{"formula": "L21 AlTiZr2", "xc": "r2SCAN", "permittivity at 633 nm (ε1)": 7.6, "permittivity at 633 nm (ε2)": 20}
{"formula": "C23H15NO", "sg": "P-1", "xc": "r²SCAN+rVV10", "electrons per atom (filled shells, C 2p)": 2.8, "band centre from the valence band top (filled shells, C 2p) [eV]": -4.84, "electrons per atom (filled shells, H 1s)": 0.7, "band centre from the valence band top (filled shells, H 1s) [eV]": -5.69, "electrons per atom (filled shells, O 2p)": 4.6, "band centre from the valence band top (filled shells, O 2p) [eV]": -3.14}